Computed values

- Hf2TiNi2Pd2As4 in Pm: DFT-r2SCAN average vibrational frequency of the hafnium atoms 117 1/cm, average vibrational frequency of the titanium atoms 215 1/cm, average vibrational frequency of the nickel atoms 186 1/cm, average vibrational frequency of the palladium atoms 128 1/cm, average vibrational frequency of the arsenic atoms 190 1/cm
- K3BS3O12 in Ibca: DFT-r2SCAN mean atoms-in-molecules (AIM) basin volume for K 20.3 Å³, mean atoms-in-molecules (AIM) basin volume for B 1.1 Å³, mean atoms-in-molecules (AIM) basin volume for S 3.7 Å³, mean atoms-in-molecules (AIM) basin volume for O 16.9 Å³
- P-6m2 WC(10-10)/P63/mmc InSe(0001): r2SCAN+rVV10 closest atomic contact across the interface 3.24 Å, interface dipole barrier 0.172 eV
- La4S4TeSe in C2/m: SG4 theoretical E_g 2.06 eV
- LiScAuAl in F-43m: DFT-PBEsol volume 16.1 Å3/atom
- Mg-Pt-Zn compound MgPt4Zn8 in I4/mmm: DFT-r2SCAN NN Pt–Zn separation 2.56 Å, NN Mg–Zn separation 2.86 Å
- CaNiP2O7 in P-1, (101)-oriented surface, terminated by O over Ni: r2SCAN+U outward shift δz of outer O atoms with respect to mid-slab 0.04 Å
- Mg-Ni-In compound MgNiIn4 in Cmcm: r2SCAN+rVV10 crystallographic density D_x 7.09 g/cm³, energy relative to competing phases 49 meV per atom, E_coh per atom 2.99 eV per atom, density of states at the Fermi energy 0.34 per eV per atom
- C7H16ClNO4 in P21: r2SCAN+rVV10 elastic modulus c11 44.4 GPa, elastic modulus c12 18.2 GPa, elastic modulus c13 21.7 GPa, elastic modulus c22 24.3 GPa, elastic modulus c23 11.6 GPa, elastic modulus c33 26.8 GPa
- AcTeF in P-6m2: r2SCAN+rVV10 in-plane (ab) hole effective mass 0.96 m0, hole effective mass along [001] 1.2 m0
- barium magnesium phosphide (Ba2Mg2P3) in C2/m: HSE06 + spin-orbit coupling undoped Seebeck coefficient along the best-conducting direction at 600 K -218 uV/K, undoped Seebeck coefficient along the best-conducting direction at 900 K -180 uV/K, Seebeck coefficient α without doping (second most conductive axis, T = 600 K) 115 uV/K, S (undoped, third-best conducting axis, 600 K) -628 uV/K, S (undoped, third-best conducting axis, 900 K) -460 uV/K
- Ti-Ta-Ru compound TiTa3Ru4 in Pmmm: DFT-r2SCAN product of resistivity and electron mean free path along the least favourable axis 13.9 ×10⁻¹⁶ Ω m², degree of transport spin polarisation 10 %
- MgPt8 in I4/mmm: MACE-MPA-0 (machine-learned potential) (remark: without LO-TO splitting) ω_max(Γ) 275 1/cm
- SbTeI in C2/m, electrons: r2SCAN + spin-orbit coupling (remark: The undoped crystal's own electrons and holes change the coefficient by 10 μV/K or more up to 10¹⁸ per cm³ at 900 K, and the second set's often at heavier doping and lower temperature too. Those values hang on the gap, and on giving electrons and holes the same relaxation time. r2SCAN usually makes a gap too narrow. HSE06 gives these bands a gap of 1.04 eV) (PF/τ)_max (300 K) 4.3 ×10¹⁰ W/(m K² s), (PF/τ)_max (600 K) 11 ×10¹⁰ W/(m K² s), (PF/τ)_max (900 K) 19 ×10¹⁰ W/(m K² s)
- K2HgSnPo4 in I-42m: r2SCAN+rVV10 NN Sn–Po separation 2.89 Å, NN Hg–Po separation 2.98 Å, NN K–Po separation 3.68 Å
- Ca-Au-Al compound Ca2AuAl3 in P63/mmc: DFT-r2SCAN main component V_zz of the EFG tensor at Ca 0.44 ×10²¹ V/m², Ca quadrupolar asymmetry parameter η_Q 0.00, Ca NQCC (absolute value) 0.431 MHz, frequency of the uppermost Ca NQR line 0.092 MHz, main component V_zz of the EFG tensor at Al 0.85 ×10²¹ V/m², Al quadrupolar asymmetry parameter η_Q 0.14
- Pm-3m SrZrO3(110) deposited on R-3 BaSnF6(01-12): r2SCAN+rVV10 with HSE06 band edges valence band offset (film relative to the substrate) 4.20 eV, conduction band offset (film relative to the substrate) 1.30 eV
- mercury cadmium zinc telluride (Hg2Cd2ZnTe5) in I-4m2, Va_Cd, in the growth regime where the defect forms most readily: r2SCAN+rVV10 with HSE06 band edges (remark: further charges may be stable) formation energy in the +4 charge state with the Fermi level at the valence band maximum 2.26 eV, formation energy in the +3 charge state with the Fermi level at the valence band maximum 1.87 eV, formation energy in the +2 charge state with the Fermi level at the valence band maximum 1.73 eV, formation energy in the 0 charge state with the Fermi level at the valence band maximum 1.49 eV, formation energy in the -2 charge state with the Fermi level at the valence band maximum 1.81 eV
- NaTiP2O7 in P21/c: r2SCAN+U energy above the convex hull 0.0 meV per atom, crystallographic density D_x 2.98 g/cm³
- Y4GeCSb in Cmcm: DFT-r2SCAN real part ε_1 of the complex permittivity for 633 nm light 8.2, ε_2 at 633 nm 11
- magnesium cadmium oxide (Mg3Cd2O5) in Immm: DFT-r2SCAN directionally averaged lattice thermal conductivity κ_L at room temperature 8.275 W m-1 K-1, average lattice thermal conductivity of the isotopically pure crystal at room temperature 8.399 W m-1 K-1
- Ti-Au-Ag compound Ti2AuAg in Pmm2: AM05 (remark: doubtful: it includes the strain energy of another functional's geometry) ΔE (vs. Pmma phase) 120.9 meV per atom
- scandium aluminum arsenide (Sc5Al2As) in I4/mcm: DFT-r2SCAN formation energy per atom -0.60 eV per atom
- CoC2O4·2H2O in C2/c: r2SCAN+U+rVV10 modulus of rigidity (G) 17.5 GPa, E 45.0 GPa, Poisson ratio 0.29, crystallographic density D_x 2.61 g/cm³, incompressibility K 21.3 GPa, universal anisotropy index A^U 5.5
- LaMnThOsO7 in Imm2: r2SCAN+U net magnetic moment μ 0.00 Bohr magnetons per atom
- La-Co-Al compound LaCoAl4 in Cmcm: DFT-r2SCAN main component V_zz of the EFG tensor at La 9.37 ×10²¹ V/m², La quadrupolar asymmetry parameter η_Q 0.69, La NQCC (absolute value) 46.7 MHz, frequency of the uppermost La NQR line 9.50 MHz, main component V_zz of the EFG tensor at Co 1.34 ×10²¹ V/m², Co quadrupolar asymmetry parameter η_Q 0.20
- Na4Fe2(PO4)3 in R-3c: r2SCAN+U shifted to the HSE06 gap ε_∞ 7.78, real refractive index (589 nm) 1.66, long-wavelength birefringence 2.483, Δn at 589 nm 0.266, direct absorption edge (α = 1 μm⁻¹) 0.41 eV
- calcium rhodium gallium germanide (CaRh3GaGe) in P-6m2: DFT-r2SCAN electron occupation of the 4s subshell per germanium atom 1.4, E_F-referenced center of mass of the occupied Ge 4s partial DOS -9.42 eV, electron occupation of the 4p subshell per germanium atom 2.7, E_F-referenced center of mass of the occupied Ge 4p partial DOS -3.89 eV
- Ni3SiH in P4/mbm: DFT-r2SCAN modulus of rigidity (G) 74 GPa, E 199 GPa
- gadolinium niobium oxide (Gd3NbO7) in Pc: DFT-r2SCAN energy above the convex hull 116 meV per atom, E_coh per atom 6.93 eV per atom, crystallographic density D_x 7.26 g/cm³
- MgCoP4O12 in C2/c: r2SCAN+U and HSE06 frequency ω of the strongest infrared-active mode 1000 1/cm, IR intensity of the most intense mode 2354 km/mol, IR intensity summed over all modes 12664 km/mol, highest infrared-active longitudinal optical mode frequency 1376 1/cm
- Ti-Ta-Nb compound TiTaNb in P3m1: DFT-r2SCAN NN Ta–Nb separation 2.79 Å, NN Ti–Nb separation 2.84 Å